Simulation summary

When ordered Cd0.25Zn0.75Se0.5Te0.5 (space group Pm) is calculated with BEEF-vdW, the volume of the unit cell (8 atoms) is 229.7 Å³.
We ran MS2 on Ag3 Ca3 P2 Sb1 (space group P-6) and found that its volume of the unit cell is 192.6 Å³ and its number of atoms in the cell is 9.
When GeSb2Se2Te2 (space group I-4m2) is calculated with PET-OMAD-S (machine-learned potential), the volume of the unit cell is 382.6 Å³ and the number of atoms in the cell is 14.
We ran PBEsol on La2NSeF (space group C2/m) and found that its volume of the unit cell is 428.8 Å³, its number of formula units Z is 4 and its volume per atom is 21.44 Å³.
When ordered CuIn0.5Ga0.5TeSe (space group P1) is calculated with HSE06, the volume of the unit cell is 209.7 Å³ and the number of atoms in the cell is 8.
When Fe5Pt2 (space group I4/mmm) is calculated with r²SCAN, the volume of the unit cell (14 atoms) is 181.3 Å³ and the volume per atom is 12.95 Å³.
We ran PBE on C2 Ti1 V1 (space group R-3m) and found that its volume of the unit cell (hexagonal axes, 12 atoms) is 114.9 Å³.
We ran PBEsol on NiZnC6N6 (space group Fm-3m) and found that its volume of the unit cell is 1076 Å³ and its number of atoms in the cell is 56.
We ran r²SCAN+rVV10 on Np2 Rb1 S8 Sb1 (space group Cm) and found that its volume of the unit cell (24 atoms) is 611.0 Å³.
We ran PET-OMat-S (machine-learned potential) on Co6 Ge5 Sn1 Zr1 (space group P-6m2) and found that its volume of the unit cell (Z = 1) is 179.0 Å³.
When Sc1 Y4 (space group I4/m) is calculated with r²SCAN, the volume of the unit cell (10 atoms) is 314.4 Å³ and the volume per atom is 31.44 Å³.
We ran PBEsol on Bi1 Ni2 Sb1 (space group P-6m2) and found that its volume of the unit cell is 71.41 Å³ and its number of formula units Z is 1.
When Rb2Pb2Se2S (space group C2/m) is calculated with r²SCAN+rVV10, the volume of the unit cell (Z = 2) is 499.5 Å³.
When SnSiGe2 (space group P-4m2) is calculated with PW91, the volume of the unit cell (4 atoms) is 105.0 Å³.
When S4 Sn1 Te1 (space group P2/m) is calculated with PET-OMAD-S+D3(BJ) (machine-learned potential), the volume of the unit cell (Z = 1) is 129.5 Å³.
We ran PET-OMat-S (machine-learned potential) on Mo3Ru (space group P4/mmm) and found that its volume of the unit cell is 61.49 Å³ and its number of atoms in the cell is 4.
We ran PBEsol on ordered In0.5Ga0.5Pd (space group Cmcm) and found that its volume of the unit cell (16 atoms) is 253.4 Å³.
We ran PET-OMAD-S (machine-learned potential) on Ag1 O1 Se1 Y1 (space group R3m) and found that its volume of the unit cell (hexagonal axes, Z = 3) is 215.8 Å³ and its volume per atom is 17.98 Å³.
We ran LDA on B2 TiCo (space group Pm-3m) (remark: doubtful) and found that its volume of the unit cell is 24.40 Å³ and its number of atoms in the cell is 2.
When Be1 Te6 Zn5 (space group P3m1) is calculated with r²SCAN, the volume of the unit cell is 331.4 Å³ and the number of atoms in the cell is 12.
When Pb3 S1 Sn1 Te3 (space group R3m) is calculated with HSE06, the volume of the unit cell (hexagonal axes, 24 atoms) is 763.5 Å³.
We ran PBE on Ge3 N8 Sn3 (space group Imm2) and found that its volume of the unit cell is 335.8 Å³ and its number of formula units Z is 2.
We ran r²SCAN+rVV10 on Ge1 O2 (space group Pna21) and found that its volume of the unit cell is 176.5 Å³ and its number of atoms in the cell is 12.
We ran r²SCAN on As3 Bi1 Cu3 La3 (space group R3c) and found that its volume of the unit cell (hexagonal axes, 60 atoms) is 1334 Å³.
When Al4 Pd2 Sc5 (space group Pbam) is calculated with r²SCAN, the volume of the unit cell is 414.7 Å³ and the number of atoms in the cell is 22.
When Cs2LiCrCl6 (space group Fm-3m) is calculated with r²SCAN+rVV10, the volume of the unit cell is 1002 Å³ and the number of atoms in the cell is 40.
When Mo2 Ta1 Zr1 (space group Fm-3m) is calculated with PET-OMAD-S (machine-learned potential), the volume of the unit cell (16 atoms) is 272.6 Å³.
We ran r²SCAN on Pb1 Pd1 Pt7 Ru1 (space group I4/mmm) and found that its volume of the unit cell (Z = 4) is 631.2 Å³ and its volume per atom is 15.78 Å³.
We ran MACE-MPA-0 (machine-learned potential) on Al1 Hf2 Na1 O6 (space group P4/mmm) and found that its volume of the unit cell (10 atoms) is 135.4 Å³ and its volume per atom is 13.54 Å³.
When Cl1 Mn2 P1 (space group P4mm) is calculated with vdW-DF-cx, the volume of the unit cell is 74.44 Å³ and the number of formula units Z is 1.
When α-Bi2O3 (space group P21/c) is calculated with LDA, the volume of the unit cell (20 atoms) is 314.0 Å³.
When Mo2 Pt1 Se8 Ta1 (space group P2/m) is calculated with GFN1-xTB (tight binding), the volume of the unit cell (12 atoms) is 222.8 Å³.